{"formula": "tetragonal ordered Sr0.5Ca0.5ZnF4", "sg": "I-4", "xc": "r2SCAN", "r2SCAN gap without SOC [eV]": 5.87}
{"formula": "orthorhombic La2NiZn", "sg": "Amm2", "case": "ε_biax = +3% in the (001) plane, all other strains zero", "xc": "AM05", "mean density of states in a window of roughly ±0.2 eV centred on E_F [states/eV per atom]": 1.056, "average electron speed at the Fermi level [10⁵ m/s]": 2.293, "total energy per atom referenced to zero strain [meV per atom]": 13.42, "mean in-plane stress σ_∥ (positive = tensile) [GPa]": 3.017}
{"formula": "monoclinic Ca4Pd3", "sg": "C2/m", "xc": "r2SCAN", "reflectance at 450 nm [%]": 36, "reflectance at 550 nm [%]": 48, "reflectance at 633 nm [%]": 62, "reflectance at 650 nm [%]": 64}
{"formula": "RbTlIrF6", "sg": "P-31c", "xc": "r2SCAN", "net magnetic moment μ [μB/atom]": 0.00}
{"formula": "orthorhombic Sc2AgGa3", "sg": "Pmm2", "case": "16 GPa", "xc": "r2SCAN", "mean density of states in a window of roughly ±0.2 eV centred on E_F [states/eV per atom]": 0.484}
{"formula": "tetragonal Ca2Pd3PtSi4", "sg": "P-4m2", "xc": "r2SCAN", "main component V_zz of the EFG tensor at Ca [×10²¹ V/m²]": 0.86, "EFG asymmetry parameter η at the Ca site": 0.26, "magnitude of C_Q(Ca) [MHz]": 0.844, "highest pure quadrupole resonance frequency of calcium [MHz]": 0.180}
{"formula": "hexagonal ScHTe", "sg": "P-6m2", "xc": "HSE06", "calculated bandgap energy [eV]": 1.16}
{"formula": "hexagonal Li3P", "sg": "P63/mmc", "case": "Si on P's site, in the growth that favours it most", "xc": "r2SCAN with HSE06 band edges", "formation energy at the VBM for charge state +1 [eV]": 0.68, "formation energy at the VBM for charge state 0 [eV]": 0.93, "formation energy at the VBM for charge state -1 [eV]": 1.75}
{"formula": "rhombohedral BaAu4In2Ga", "sg": "R-3m", "xc": "r2SCAN", "indium 5p occupation number per atom": 2.3, "indium 5p band centre (filled states only, Fermi level at zero) [eV]": -3.25, "gallium 4s occupation number per atom": 1.4, "gallium 4s band centre (filled states only, Fermi level at zero) [eV]": -6.47, "gallium 4p occupation number per atom": 2.3, "gallium 4p band centre (filled states only, Fermi level at zero) [eV]": -4.40}
{"formula": "triclinic C12H10BiCl3N2", "sg": "P-1", "xc": "r2SCAN+rVV10 shifted to the HSE06 gap", "RI at 589 nm (46° from the c axis)": 1.78, "refractive index at 589 nm in a direction 44° from the b axis": 2.06, "index of refraction at 28° to the a-axis for a wavelength of 589 nm": 2.43}
{"formula": "monoclinic titanium niobium oxide", "sg": "Cm", "xc": "r2SCAN + spin-orbit coupling", "spin-orbit-induced spin splitting in the valence band [meV]": 0.00, "spin splitting Δ_CB [meV]": 0.00}
{"formula": "RuPtP", "case": "(110)-cut slab, ≈8-Å-thick layer", "xc": "HISS+SOC", "calculated bandgap energy [eV]": 0.00}
{"formula": "SrCu2SiSe4", "sg": "I222", "xc": "r2SCAN", "median ħω of optical transitions [eV]": 5.338}
{"formula": "ZnAlAsS", "sg": "R3m", "case": "In on Zn's site, in the growth that favours it most", "xc": "r2SCAN with HSE06 band edges", "formation energy at the VBM for charge state +1 [eV]": -0.44, "formation energy at the VBM for charge state -1 [eV]": 3.29}
{"formula": "monoclinic Sc4Cu2In5", "sg": "P2/m", "xc": "r2SCAN", "mass per unit volume [g/cc]": 6.41, "signed distance to the hull of all other phases (positive above) [meV per atom]": 20, "cohesive energy per atom [eV atom⁻¹]": 3.71, "total density of states (TDOS) at E_F [per eV per atom]": 0.49}
{"formula": "rhombohedral CaNiIr2Al4", "sg": "R-3m", "xc": "r2SCAN", "absolute value of the spin moment μ_S at the Ni site (SOC included) [μ_B]": 0.21, "net μ_spin (SOC) [μB per formula unit]": 0.58}
{"formula": "Cd2Hg3S2Se3", "sg": "Cm", "case": "-1.2% biaxial strain in the (100) plane", "xc": "r2SCAN", "cell length a [Å]": 14.26, "lattice parameter b [Å]": 4.245, "c [Å]": 10.38, "mass per unit volume [g/cc]": 6.779, "mean nearest-neighbor separation [Å]": 2.588, "minimum distance from S to its nearest neighbors [Å]": 2.540}
{"formula": "BaLaCuSe3", "sg": "Pnma", "xc": "r2SCAN+rVV10", "electron effective mass [mₑ]": 0.63}
{"formula": "monoclinic ordered K0.5Na0.5TlCl2", "sg": "P2/m", "xc": "r2SCAN", "average of the 6 shortest interatomic distances from the Cl site [Å]": 3.110}
{"formula": "Cd5Hg2Te7", "sg": "R3m", "xc": "r2SCAN", "electron effective mass [mₑ]": 0.04}
{"formula": "Ba2Mg2O2SeTe", "sg": "P3m1", "xc": "r2SCAN+D3(BJ)", "enthalpy of formation [eV atom⁻¹]": -2.28}
{"formula": "monoclinic ordered Cd0.5Hg0.5Se0.5Te0.5", "sg": "Pm", "case": "uniaxial [001] strain of +0.8%", "xc": "PBEsol", "total energy per atom referenced to zero strain [meV per atom]": 0.227, "σ_uniaxial (tensile > 0) [GPa]": 0.310}
{"formula": "LaPdAl", "sg": "C2/m", "xc": "PBEsol", "remark": "without LO-TO splitting", "maximum zone-center phonon frequency (no LO-TO splitting) [cm^-1]": 301}
{"formula": "MnWO4", "sg": "P2/c", "case": "at 300 K", "xc": "r2SCAN+U", "lattice thermal conductivity along the a axis [W/mK]": 5.1, "lattice thermal conductivity along [010] [W/mK]": 3.6, "κ_ph ∥ c [W/mK]": 7.7}